monoclinic CsTlMgBr4 [P2_1/m] was studied in r2SCAN+rVV10 shifted to the HSE06 gap, where its long-wavelength refractive index equals 1.85, its optical dielectric constant equals 3.41, its real part of the complex refractive index at 589 nm equals 1.89, its birefringence in the long-wavelength limit equals 0.056, its birefringence value (Δn) at λ = 589 nm equals 0.064 and its V-number equals 25.

trigonal RbTlTeCl6 [P-31c] was studied in r2SCAN+rVV10, where its volume per atom equals 33.1 Å³ per atom.

monoclinic NiTeO4 [P2_1/c] was studied in r2SCAN+U, where its Ni RMS displacement per axis at 0 K equals 0.039 angstrom, its Te RMS displacement per axis at 0 K equals 0.027 angstrom and its O RMS displacement per axis at 0 K equals 0.053 angstrom.

Within DFT-r2SCAN, hexagonal ScNi3Ge2 [P6/mmm] is found to have a bulk resistivity times mean free path along the axis where the product is largest of 17.9 ×10⁻¹⁶ Ω m² and a spin polarisation of the current of -7 %.

orthorhombic ZnMnO3 [Pnma] was studied in DFT-HSE06, where its computed bandgap energy equals 2.99 eV.

triclinic MnBr2F8 [P-1] was studied in r2SCAN+rVV10, where its effective density of states at the valence band edge at room temperature equals 5.9e+20 cm^-3, its energy separation to the next valence band of the same spin equals 0.08 eV and its ΔE to VB top of opposite spin equals 0.87 eV.

rhombohedral YNb2Ni9 [R-3m] was studied in DFT-r2SCAN, where its closest Ni–Ni contact distance equals 2.35 angstrom, its nearest-neighbour bond length d(Nb–Ni) equals 2.73 angstrom and its nearest-neighbour bond length d(Y–Ni) equals 2.76 angstrom.

Ca3MgIn2 [Cmmm] was studied in DFT-r2SCAN, where its partial DOS of Ca 3d states at E_F per eV and Ca atom equals 0.44, its partial DOS of In 5s states at E_F per eV and In atom equals 0.027 and its partial DOS of In 5p states at E_F per eV and In atom equals 0.65.

tetragonal BaAu2Bi2 [P4/nmm] was studied in r2SCAN+rVV10, where its N(E_F) with SOC equals 0.32 per eV per atom.

rhombohedral ScMo6S8 [R-3] was studied in DFT-r2SCAN, where its shear modulus equals 38.9 GPa, its Young's modulus E equals 103 GPa, its Poisson's ratio (μ) equals 0.32, its calculated density equals 5.47 g/cm3, its modulus of hydrostatic compression equals 88.9 GPa and its elastic anisotropy index Aᵁ equals 4.0.

tetragonal ScHfGa6 [P4/mmm] was studied in DFT-r2SCAN, where its computed bandgap energy equals 0.00 eV.

Within DFT-HSE06, trigonal Ni6V2O9 [P-31c] is found to have a computed bandgap energy of 2.88 eV.

Within r2SCAN+rVV10, hexagonal WMoSe3S [P-6m2] (remark: without LO-TO splitting) is found to have a top zone-centre optical mode of 423 1/cm.

Within DFT-r2SCAN, NaOs(PO4)2 [C2/m] is found to have a formation energy per atom of -1.96 eV/atom.

Within DFT-PBEsol, tetragonal BeMg4Se5 [I-4] (constrained to the BeCd4Se5 lattice) is found to have a static relative permittivity of 8.1.

Within r2SCAN+rVV10 with HSE06 band edges, a vacant hydrogen site (Va_{H}) in monoclinic C20H4F10O6 [P2_1/c] (4e site (0.15, 0.67, 0.42)) is found to have a donor level (+/0) above E_v of 0.80 eV, a donor level (+/0) below E_c of 3.86 eV, an acceptor level (0/-) above E_v of 3.83 eV and an acceptor level (0/-) below E_c of 0.83 eV.

orthorhombic SrCaAu2As2 [Pnnm] was studied in r2SCAN+rVV10, where its formation energy per atom equals -1.01 eV/atom.

Within SOGGA, a cadmium substitutional on zinc (Cd_{Zn}) (site 2 of 2) in hexagonal Cu13Zn3 [P-6m2] (1 of 9 replaced) is found to have an average DOS within approximately ±0.4 eV of the Fermi level of 0.288 states/eV per atom.

Within DFT-r2SCAN, Np2PuS6 [Immm] is found to have a modulus of the Np atomic spin moment with SO coupling of 2.80 Bohr magnetons, a modulus of the Pu atomic spin moment with SO coupling of 3.96 Bohr magnetons and a total m_s (with SOC) of 9.61 μB per formula unit.

tetragonal V3PdAg [I4mm] was studied in r2SCAN+SOC, where its magnetocrystalline anisotropy K equals 0.091 MJ/m³ and its magnetocrystalline energy equals 0.021 meV per magnetic atom.

rhombohedral Si5C3 [R3m] was studied in DFT-HSE06, where its volume per atom equals 12.3 Å³ per atom.

orthorhombic HfVFe [Amm2] was studied in DFT-r2SCAN, where its N(E_F) with SOC equals 0.74 per eV per atom and its cohesive energy with SOC equals 5.24 eV/atom.

tetragonal Ti2Mn [I4/mmm] was studied in DFT-r2SCAN, where its shear modulus equals 39 GPa.

trigonal SrGa2Ge2O8 [P-3] was studied in AK13, where its electron effective mass m* equals 0.59 m₀.